{"compound": "Sr3GeO5", "space_group": "I4cm", "method": "r2SCAN", "piezoelectric stress coefficient e_33 maximized over crystal orientation [C m⁻²]": 2.09, "maximum d_33 over all directions [pC/N]": 17.8, "maximum shear piezoelectric response d_shear [pC/N]": 15.3, "hydrostatic d coefficient magnitude [pC/N]": 11.9, "maximum longitudinal piezoelectric voltage coefficient [mV m/N]": 64.0, "highest thickness coupling coefficient k_t² [%]": 11.6}